Computed values

crystal & symmetry & case & theory & remark & average electron effective mass [m₀] & lab value \\
\hline
monoclinic RbH$_2$Cl$_3$ & C2/c & - & r²SCAN & - & 0.44 & - \\
BaZrO3 & R-3c & - & r²SCAN & - & 0.56 & - \\
triclinic CuFeBr$_2$I$_2$ & P1 & -2% biaxial strain in the (010) plane & r2SCAN+rVV10 & - & 4.23 & - \\
monoclinic SrAg$_2$SnF$_8$ & P2/m & - & r²SCAN & - & 0.56 & - \\
Sr2P6O17 & P21 & - & r²SCAN & - & 0.53 & - \\
orthorhombic Ca$_3$MgC$_8$ & Immm & - & MGGAC & - & 0.48 & - \\
monoclinic CaC$_2$N$_2$S$_2$ & C2/c & - & r²SCAN & doubtful & 1.48 & - \\
hexagonal ordered Ba$_{0.5}$Sr$_{0.5}$ZrO$_3$ & P-6m2 & - & r²SCAN & - & 0.63 & - \\
rhombohedral Pb$_3$PtS$_7$Te & R3m & - & r2SCAN+rVV10 & - & 0.59 & - \\
rhombohedral LaH$_2$Br & R-3m & on the lattice of LaH2I & HSE06+D3(BJ) & - & 2.02 & - \\
orthorhombic Cs$_3$HoSb$_2$ & Ibam & - & r2SCAN+rVV10 & - & 0.53 & - \\
CaMg2S3 & P-3m1 & - & OFR2 & - & 0.49 & - \\
triclinic Ag$_2$AsHSe$_4$ & P1 & - & r²SCAN & - & 0.35 & - \\
Ca4ZnFe3Si8O24 & P2 & - & r2SCAN+U & - & 0.53 & - \\
B1 NaBr & - & - & r2SCAN+rVV10 & - & 0.33 & - \\
orthorhombic ordered MgSe$_{0.125}$Te$_{0.875}$ & Fmm2 & +1.5% biaxial strain in the (100) plane & WC & - & 0.17 & - \\
tetragonal ordered In$_{0.8}$Al$_{0.2}$P$_{0.6}$Sb$_{0.4}$ & I-4m2 & - & GGA-PBEsol & doubtful: the gap is so narrow that the bands may be inverted & 0.03 & - \\
hexagonal Sr$_5$As$_3$H & P6$_3$/mcm & - & r2SCAN+rVV10 & - & 0.80 & - \\
orthorhombic Cs$_2$CuAuO$_4$ & Amm2 & - & r²SCAN & doubtful & 2.30 & - \\
orthorhombic C$_{15}$H$_9$N & Fdd2 & - & r2SCAN+rVV10 & - & 1.50 & - \\
monoclinic Ba$_2$HIO$_6$ & Cm & - & r²SCAN & - & 0.64 & - \\
Bi2CuFeO6 & R3 & - & r2SCAN+U & - & 0.90 & - \\
ilmenite-type LiTaO$_3$ & R-3 & - & r²SCAN & - & 4.10 & - \\
tetragonal Cu$_2$GaAsSe$_4$ & I-42m & - & r²SCAN & - & 0.52 & - \\
demicheleite-(I) (BiSI) & Pnma & - & AM05 & - & 0.32 & - \\
monoclinic C$_4$H$_6$N$_6$O$_3$ & C2/c & - & r2SCAN+rVV10 & - & 32.00 & - \\
trigonal ordered Ga$_{0.875}$Al$_{0.125}$Te$_{0.25}$Se$_{0.75}$ & P3m1 & - & r2SCAN+D3(BJ) & - & 0.44 & - \\
C4H12Cl2PtS2 & P21/c & at 0.5 GPa & vdW-DF-C09 & - & 1.39 & - \\
monoclinic K$_2$Ce$_2$NpS$_6$ & C2/m & - & r2SCAN+rVV10 & - & 22.00 & - \\
tetragonal Cs$_2$SrH$_2$Cl$_2$ & I4/mmm & - & r2SCAN+rVV10 & - & 1.30 & - \\
tetragonal AgPuSe$_2$ & P-42$_1$m & - & r2SCAN+rVV10 & - & 4.10 & - \\
rutile SnO$_2$ & P4$_2$/mnm & - & GGA-PBEsol & - & 0.18 & electron mass = 0.3 m_e (density-of-states) \\